Calculated properties

Crystal & Space group & Case & Theory & Remark & Result & expt. \\
\hline
TiHfSe$_2$Te$_2$ & Pm, monoclinic & under biaxial strain of +0.5% in the (100) plane & r²SCAN+rVV10 & - & atomic volume 26.6 A^3/atom & - \\
Zr6PdSb2 & P-62m & - & r2SCAN & - & unscreened free-electron (Drude) plasma energy 3.21 eV; lowest bare plasma energy over all polarisations 1.79 eV; energy of the lowest-lying plasmon 16.54 eV; α$_s$ (opaque sample) 44 %; luminous transmittance of a 10 nm thick film 24 %; spectral extent of optical hyperbolicity 0.00 eV & - \\
Zn$_3$AuLa & Cmcm, orthorhombic & - & r2SCAN & metallic, and in good metals electrons carry most of the heat & bulk/shear modulus ratio 4.45; v$_l$ 3.52 km s⁻¹; sound velocity v$_T$ (shear mode) 1.47 km s⁻¹; average sound velocity 1.66 km s⁻¹; Debye temp. 182 K; lower limit of lattice thermal conductivity 0.49 W/(m K) & - \\
Rb$_2$PtC$_4$N$_4$ & Imma, orthorhombic & vacant Pt site & r²SCAN with HSE06 band edges & - & E(+2/+1) - E$_{VBM}$ 1.21 eV; E$_{CBM}$ - E(+2/+1) 2.27 eV; E(+1/0) - E$_{VBM}$ 2.18 eV; E$_{CBM}$ - E(+1/0) 1.30 eV & - \\
cubic ScAl$_3$(100)/tetragonal ZnP$_2$(001) stack & - & - & r²SCAN+rVV10 & - & shortest nearest-neighbour distance across the interface 2.48 angstrom; interfacial dipole energy -0.33 eV & - \\
Al$_6$PdSr$_2$ & P-3m1, trigonal & - & r2SCAN & - & shear modulus G 25.0 GPa; E-modulus 66.1 GPa; negative ratio of transverse to axial strain 0.32; crystallographic density D$_x$ 3.86 g/cm³; bulk modulus 60.6 GPa; Ranganathan–Ostoja-Starzewski anisotropy index 2.1 & - \\
HfSiO4 & I41/amd & P on Si's site next to a vacancy of O & r2SCAN & - & E(+3/+1) - E$_{VBM}$ 1.43 eV; E(+1/−1) - E$_{VBM}$ 4.89 eV; E(−1/−3) - E$_{VBM}$ 4.95 eV & - \\
tetragonal HgCdTe$_2$(100) [zincblende (110)]/rhombohedral SrNiF$_6$(10-10) stack & - & - & r²SCAN+rVV10 & - & work of separation 0.69 J/m^2; shortest nearest-neighbour distance across the interface 2.17 angstrom; interfacial dipole energy -2.67 eV & - \\
ordered Ge$_{0.25}$Si$_{0.75}$ & P3m1, trigonal & 2 GPa & PBEsol & - & lowest Γ-point phonon frequency excluding acoustic modes (imaginary reported as negative) 77.04 1/cm; lattice thermal conductivity (κ$_{xx}$ + κ$_{yy}$ + κ$_{zz}$)/3 at 300 K 63.62 W/(m K); κ$_L$ (⊥ c, 300 K) 71.58 W/(m K); isotopically pure lattice thermal conductivity κ$_{pure}$ at 300 K, averaged over x, y and z 71.25 W/(m K) & Ge0.25Si0.75 (alloy, amorphous): thermal conductivity = 0.76 W/(m K) (298 K, cross-plane, sputtered film) \\
SbAs & Pnma & - & r²SCAN+rVV10 & - & crystallographic density D$_x$ 5.99 g/cm³; energy above the convex hull of competing phases 15 meV per atom; atomisation energy per atom 2.92 eV atom⁻¹; density of states at the Fermi level 0.02 per eV per atom & SbAs (hexagonal, R-3m): density = 6 g/cm³ (298 K) \\
PtNa$_2$TeO$_6$ & P-31c, trigonal & temp. 600 K & r2SCAN & - & wavenumber below which modes carry 50% of the heat in a polycrystal with 100 nm grains 83 1/cm; wavenumber below which modes carry 90% of the heat in a polycrystal with 100 nm grains 161 1/cm & - \\
Ta2Mn & I4/mmm & - & r2SCAN & - & atomic volume 15.5 A^3/atom & - \\
HfCuO$_3$ & Cc, monoclinic & - & r2SCAN & - & formation enthalpy -2.45 eV atom⁻¹ & - \\
Li2Pb2CuB4O10 & C2/c & - & r2SCAN & - & m$_h$* along b 27 mₑ; hole mass along an axis tilted 17° from [101] 36 mₑ & - \\
Al$_4$Co$_4$TaTi$_3$ & Pmm2, orthorhombic & under biaxial strain of -0.5% in the (001) plane & OFR2 & - & calculated E$_{gap}$ 0.00 eV & - \\
VBrF & C2/m, monoclinic & - & r²SCAN+U+rVV10 & - & energy above hull (E$_{hull}$) 82 meV per atom; crystallographic density D$_x$ 4.28 g/cm³ & - \\
SnZnRhLi(110) surface & F-43m, cubic & - & r2SCAN & on (110), nearest to Rh & dissociative adsorption barrier of gas-phase H$_2$ (r2SCAN) 0.12 eV & - \\
tetragonal GaAsS4 & I-4 & lattice fixed to that of InAsS4 & HSE06 & - & calculated min. direct gap 3.286 eV & - \\
BeYCsF$_6$ & P2$_1$/m, monoclinic & - & r2SCAN & - & V$_{zz}$(Be) 0.047 ×10²¹ V/m²; Be-site field-gradient asymmetry parameter 0.87; magnitude of C$_Q$(Be) 0.060 MHz; highest pure quadrupole resonance frequency of beryllium 0.034 MHz & - \\
RhIrAsO6 & P-31c & - & r2SCAN & - & plasma frequency 1.55 eV; Fermi-surface rms average of v$_F$ 1.63 ×10⁵ m/s; ρ$_0$ × λ 35.6 ×10⁻¹⁶ Ω m²; minimum plasma energy ħω_p 1.20 eV; largest principal plasma frequency 1.70 eV; resistivity–mean free path product along the best axis 29.9 ×10⁻¹⁶ Ω m² & - \\
Bi$_2$TeSeCl$_2$ & P3m1, trigonal & - & HSE06 & - & calculated E$_{gap}$ 1.60 eV & - \\
C$_{30}$H$_{30}$O$_6$S$_2$ & C2, monoclinic & - & r²SCAN+rVV10 & - & energy above hull (E$_{hull}$) 228 meV per atom; atomisation energy per atom 4.91 eV atom⁻¹; crystallographic density D$_x$ 1.44 g/cm³ & - \\
GaMgF$_6$ & Fm-3m, cubic & - & r2SCAN & - & volume magnetization μ$_{0M}$ 0.10 T; spin polarization at the Fermi level -100 % & - \\
beta-Ca$_2$SiO$_4$ & P2$_1$/c, monoclinic & - & PBEsol, at the ground state's structure & - & estimated E$_C$ − E_5d(Ce³⁺) 0.98 eV & - \\
FeZr$_6$Te$_2$ & P-62m, hexagonal & - & r2SCAN & - & Zr-projected mean phonon frequency 147 1/cm; Fe-projected mean phonon frequency 165 1/cm; Te-projected mean phonon frequency 141 1/cm & - \\
AuLaSrTe$_2$Se & Cmcm, orthorhombic & - & r²SCAN+rVV10 & - & V$_{zz}$(Sr) -2.18 ×10²¹ V/m²; Sr-site field-gradient asymmetry parameter 0.18; magnitude of C$_Q$(Sr) 16.1 MHz; highest pure quadrupole resonance frequency of strontium 2.67 MHz; V$_{zz}$(La) -3.54 ×10²¹ V/m²; La-site field-gradient asymmetry parameter 0.21 & - \\
PdYP & P-6m2, hexagonal & - & LDA & - & density of electronic states g(E) within roughly 0.2 eV on either side of the Fermi level 0.410 states/eV per atom; mean magnitude of the group velocity on the Fermi surface 4.644 10⁵ m/s & - \\
Ga$_6$MnSm$_2$ & Fm-3m, cubic & - & r2SCAN & - & absorption cross section per particle volume (C$_{abs}$/V) for a small sphere immersed in water, 400 to 700 nm 11 μm²/μm³; absorption cross section per particle volume (C$_{abs}$/V) for a small sphere immersed in water, 700 to 1350 nm 5.0 μm²/μm³ & - \\
VTaO$_4$ & P2/c, monoclinic & - & r²SCAN+U & - & density of states effective mass for electrons 5.1 mₑ; N$_c$ at 300 K 2.9e+20 cm⁻³; ΔE to next CB (same spin) 0.00 eV; hole mass 7.4 mₑ; hole DOS effective mass 8.8 mₑ; valence-band effective DOS at 300 K 6.6e+20 cm⁻³ & - \\
GaAuTi & Immm, orthorhombic & - & r2SCAN & - & Ti-projected spin moment magnitude from a calculation with spin-orbit coupling 0.81 μ_B & - \\
ordered Mg$_{0.25}$Zn$_{0.75}$Se & I-42m, tetragonal & - & r²SCAN+rVV10 & - & atomic volume 23.3 A^3/atom & - \\
RhPS & P213 & on the lattice of RhPSe & DSH & - & calculated E$_{gap}$ 1.83 eV & - \\